Simulation summary

## K2GeSe3 [P-1], electrons
HSE06+SOC results
Seebeck coefficient at 300 K (doping 1e+18 per cm³): -567 μV/K
Seebeck coefficient at 300 K (doping 1e+19 per cm³): -369 μV/K
Seebeck coefficient at 300 K (doping 1e+20 per cm³): -179 μV/K
Seebeck coefficient at 300 K (doping 1e+21 per cm³): -49 μV/K